First-principles data

crystal  space group  method  remark  result
intermetallic SrAu2Al  R-3m  DFT-PBEsol  -  volume of the conventional unit cell (hexagonal axes) 278.4 Å³; number of atoms in the cell 12
intermetallic Ni4Zn3Sn  C2/m  DFT-r2SCAN  -  unit-cell volume 401.9 Å³; number of formula units Z 4; volume per atom 12.56 Å³
intermetallic Sr3Ag2Zn4Ga6  I4/mmm  DFT-r2SCAN  -  volume of the conventional unit cell 620.1 Å³; number of atoms in the cell 30
ScPb2NbO6  Pmm2  MACE-MPA-0+D3(BJ) (machine-learned potential)  -  cell volume (Z = 1) 140.7 Å³
Cs3H2F  Fmmm  vdW-DF2  -  cell volume V 754.8 Å³; number of atoms in the cell 24; volume per atom 31.45 Å³
cadmium gallium aluminum telluride (CdGaAlTe4)  C2  SevenNet-0 (machine-learned potential)  -  cell volume V 469.3 Å³; number of atoms in the cell 14; volume per atom 33.52 Å³
Pd3Ge4  R-3m  DFT-PBEsol  -  unit cell volume (hexagonal axes) 359.7 Å³; number of atoms in the cell 21
HfAu4  I4/mmm  PBEsol+SOC  -  volume of the conventional unit cell (10 atoms) 175.9 Å³
LuTiN2  R-3m  r2SCAN-L  -  unit cell volume (hexagonal axes) 134.9 Å³; number of atoms in the cell 12
intermetallic HfCoAl2  Cmcm  DFT-r2SCAN  -  volume of the conventional unit cell (16 atoms) 244.0 Å³
cesium lead iodide (CsPb2I5)  Cmmm  r2SCAN+rVV10  -  conventional cell volume (Z = 2) 744.3 Å³; volume per atom 46.52 Å³
indium gallium antimonide (InGaSb2)  Cm  DFT-PBEsol  -  volume of the unit cell 754.9 Å³; number of formula units Z 6
Mg3Mn2HgS6  P3m1  DFT-r2SCAN  not the ground state  unit cell volume 276.9 Å³; number of formula units Z 1
Rb5Ba3WSb3O16  P1  DFT-r2SCAN  -  unit-cell volume (28 atoms) 550.2 Å³
lead hafnium selenide (PbHfSe3)  P-1  DFT-HSE06  doubtful: two programs disagree under PBEsol  conventional cell volume 295.0 Å³; number of atoms in the cell 10; volume per atom 29.50 Å³
barium iridium bromide (BaIrBr6)  R-3m  DFT-HSE06  -  conventional cell volume (hexagonal axes) 748.0 Å³; number of formula units Z 3; volume per atom 31.17 Å³
tantalum palladium antimonide (TaPd6Sb)  P4/mmm  PET-OMAD-S (machine-learned potential)  -  conventional cell volume (8 atoms) 123.6 Å³
strontium lead plutonium oxide (SrPb2PuO6)  C2/m  r2SCAN+U  -  conventional cell volume (20 atoms) 343.0 Å³
calcium beryllium zinc telluride (CaBeZnTe3)  P3m1  DFT-PBEsol  -  cell volume 178.2 Å³; number of atoms in the cell 6
sodium chromium fluoride (Na3CrF6)  Ia-3  DFT-HSE06  -  volume of the conventional unit cell 1066 Å³; number of formula units Z 8; volume per atom 13.32 Å³
Rb2Pd3Se4  Fddd  DFT-r2SCAN  -  volume of the unit cell 1974 Å³; number of formula units Z 8; volume per atom 27.41 Å³
Ir4Pd4Ge3Si5  Pm  DFT-r2SCAN  -  unit-cell volume (16 atoms) 240.3 Å³
TiSiC2  P3m1  DFT-PBE  -  conventional cell volume (Z = 2) 94.69 Å³; volume per atom 11.84 Å³
intermetallic MoNi3  Pm-3n  EAM (force field)  -  unit cell volume 100.3 Å³; number of atoms in the cell 8
tantalum nickel boride (TaNiB4)  Cmmm  PET-OMat-S (machine-learned potential)  -  cell volume 203.7 Å³; number of formula units Z 4
intermetallic LaSc2Al3  P4/mmm  r2SCAN+SOC  -  volume of the unit cell 131.1 Å³; number of formula units Z 1
intermetallic TaNi  Pm-3m  DFT (LDA)  -  unit cell volume (2 atoms) 27.32 Å³
intermetallic EuRh6Pb6  Cmcm  PBE+U  -  unit cell volume (52 atoms) 1069 Å³
praseodymium nickel telluride (Pr3NiTe)  P21/m  DFT-r2SCAN  -  unit cell volume 295.1 Å³; number of atoms in the cell 10; volume per atom 29.51 Å³
MgCd2SSe2  P3m1  PET-OMat-S (machine-learned potential)  -  cell volume V 130.9 Å³; number of atoms in the cell 6; volume per atom 21.82 Å³
lithium hafnium rhodium germanide (LiHfRhGe)  F-43m  DFT-HSE06  -  unit cell volume 234.4 Å³; number of atoms in the cell 16
MnAlO3(OH)  Pm  r2SCAN+rVV10  -  unit-cell volume 55.44 Å³; number of atoms in the cell 7